Calculated properties

Compound & Space group & Method & Result \\
\hline
Tl$_2$VI$_4$Cl$_2$ & No. 12 & r2SCAN+U+rVV10 & E$_{hull}$ 102 meV atom⁻¹; mass density 5.87 g/cm^3; formation energy with SOC -0.729 eV/atom \\
barium gallium aluminum telluride BaGaAlTe$_4$ & No. 125 & r2SCAN+rVV10 & E$_{hull}$ 0.0 meV atom⁻¹; crystal binding energy relative to isolated atoms 3.71 eV/atom; mass density 5.08 g/cm^3; formation energy with SOC -0.989 eV/atom \\
lithium iron chromium oxide LiFe$_4$CrO$_8$ & No. 12 & r2SCAN+U & E$_{hull}$ 13 meV atom⁻¹; mass density 4.75 g/cm^3 \\
thallium plutonium selenide Tl$_4$PuSe$_4$ & No. 12 & r2SCAN+rVV10 & E$_{hull}$ 0.0 meV atom⁻¹; crystal binding energy relative to isolated atoms 3.52 eV/atom; mass density 8.45 g/cm^3; formation energy with SOC -0.819 eV/atom \\
rubidium strontium neptunium oxide Rb$_3$SrNp$_2$O$_9$ & No. 156 & r2SCAN+U & E$_{hull}$ 60 meV atom⁻¹; mass density 6.29 g/cm^3 \\
barium platinum sulfide BaPtS$_2$ & No. 63 & r2SCAN+rVV10 & E$_{hull}$ 77 meV atom⁻¹; crystal binding energy relative to isolated atoms 5.04 eV/atom; mass density 6.47 g/cm^3; formation energy with SOC -1.398 eV/atom \\
NaTiO(AsO$_4$) & No. 14 & r2SCAN & E$_{hull}$ 0.0 meV atom⁻¹; crystal binding energy relative to isolated atoms 5.17 eV/atom; mass density 3.89 g/cm^3 \\
sodium copper palladium fluoride NaCuPdF$_6$ & No. 102 & r2SCAN+U & E$_{hull}$ 50 meV atom⁻¹; mass density 4.56 g/cm^3 \\
CsCuTeBr6 & C2 & r2SCAN+rVV10 & E$_{hull}$ 94 meV atom⁻¹; crystal binding energy relative to isolated atoms 2.54 eV/atom; mass density 4.10 g/cm^3; formation energy with SOC -0.726 eV/atom \\
copper cobalt fluoride Cu$_3$CoF$_8$ & No. 1 & r2SCAN+U & E$_{hull}$ 90 meV atom⁻¹; mass density 4.26 g/cm^3 \\
ordered Rb$_{1.5}$K$_{0.5}$Te & No. 115 & r2SCAN+rVV10 & E$_{hull}$ 23 meV atom⁻¹; crystal binding energy relative to isolated atoms 2.59 eV/atom; mass density 3.09 g/cm^3; formation energy with SOC -1.184 eV/atom \\
scandium americium oxide ScAm$_3$O$_6$ & No. 148 & r2SCAN & E$_{hull}$ 36 meV atom⁻¹; crystal binding energy relative to isolated atoms 6.13 eV/atom; mass density 9.41 g/cm^3; formation energy with SOC -3.399 eV/atom \\